Compound  Symmetry  Case  Functional  Remark  Result
IrSrBN  P4/nmm  -  DFT-r2SCAN  -  nearest neighbours (B–N) 1.39 Å; nearest neighbours (Ir–B) 2.29 Å; nearest neighbours (Sr–N) 2.63 Å
Li₂SiO₃  Cc  -  DFT (LDA)  doubtful  hole mass (harmonic mean over directions) 6.987 m_e
normal spinel Al₂MgO₄  -  Mg-site Pt, 1 in 8  DFT-r2SCAN  -  lattice constant a 8.124 Å; mean distance from the doped site to its 4 nearest neighbours 2.086 Å; change in volume per atom 1.483 %
HgK₂Se₂  I4/mmm  -  GW (G0W0 from PBE)  -  computed smallest direct gap 3.421 eV
SnNiEr  Pnma  -  DFT-r2SCAN  -  states at the Fermi level per eV per atom of its element (Er 5d) 0.53; states at the Fermi level per eV per atom of its element (Ni 3d) 0.48; states at the Fermi level per eV per atom of its element (Sn 5s) 0.020; states at the Fermi level per eV per atom of its element (Sn 5p) 0.36
B5P2As2Sb  R3m  -  DFT-PBEsol  -  energy of formation -0.03 eV per atom
InS  R3m  -  r2SCAN+rVV10 and r2SCAN  -  largest shear thickness coupling k2 0.2 %; largest clamped film e31f 0.05 C/m²; largest harvesting figure 0.04 GPa
Al₂Si₄O₁₂  P-1  -  r2SCAN+rVV10  -  bulk modulus 56 GPa
NiMg₂Sc₂  I4/mmm  -  r2SCAN+rVV10  -  shear modulus 33 GPa; Young's modulus 84 GPa
InGa7N8  Cm  -  GW (G0W0 from r2SCAN)  -  computed band gap 2.90 eV
YK₃Sb₂Te₆  C2/m  Sb-121 Moessbauer spectrometry  r2SCAN+rVV10  -  isomer shift against InSb (Sb) -7.24 mm/s; quadrupole coupling (Sb) 0.47 mm/s; field gradient Vzz (Sb) -1.08 ×10²¹ V/m²; field gradient's asymmetry (Sb) 0.02
Ga₈Rh₃Y₃  Immm  -  DFT-r2SCAN  -  rms displacement at 298 K (Ga, a) 0.081 Å; rms displacement at 298 K (Ga, b) 0.086 Å; rms displacement at 298 K (Ga, c) 0.084 Å
Cr₂La₂RaO₇  I4/mmm  -  r2SCAN+U  -  distance to the next valence band of its spin 0.00 eV
Cs2AcNp2O7  P21  -  r2SCAN+U  -  electrons per atom (filled shells, Np 6d) 1.5; band centre from the valence band top (filled shells, Np 6d) -3.94 eV; electrons per atom (filled shells, Np 5f) 3.7; band centre from the valence band top (filled shells, Np 5f) -1.44 eV; electrons per atom (filled shells, O 2p) 4.7; band centre from the valence band top (filled shells, O 2p) -3.10 eV
SrBi₂O₆Te  R3  -  DFT-r2SCAN  -  electrons per atom (filled shells, Bi 6s) 1.7; band centre from the valence band top (filled shells, Bi 6s) -8.40 eV; electrons per atom (filled shells, Bi 6p) 1.4; band centre from the valence band top (filled shells, Bi 6p) -3.63 eV; electrons per atom (filled shells, Te 5s) 1.4; band centre from the valence band top (filled shells, Te 5s) -8.65 eV
TiMnSm₂O₆  P2₁/c  -  r2SCAN+U  -  distance to the next valence band of its spin 0.00 eV